At the r2SCAN+U level, SnMnLaCaO6 [P1] shows a μ_0M_s of 0.37 T.

According to DFT-r2SCAN, PtCo2Zr [P4/mmm] has a μ_0M_s of 0.37 T and a spin polarization at the Fermi level of -88 %.